Computed values

MACE-MPA-0 (machine-learned potential) gives Ru3Rh3Al2 [Pmmm, orthorhombic] a conventional cell volume (8 atoms) of 112.8 Å³.
PET-OMat-S (machine-learned potential) gives AcRuCoO6 [P312, trigonal] a conventional cell volume of 120.5 Å³, a number of atoms in the cell of 9 and a volume per atom of 13.39 Å³.
r2SCAN+rVV10 predicts that Tl-2234 (Tl2Ba2Ca3Cu4O12) [I4/mmm, tetragonal] has a conventional cell volume (46 atoms) of 620.1 Å³.
r2SCAN-L predicts that ZnPtAl5 [P4/mmm, tetragonal] has a conventional cell volume of 115.6 Å³, a number of atoms in the cell of 7 and a volume per atom of 16.51 Å³.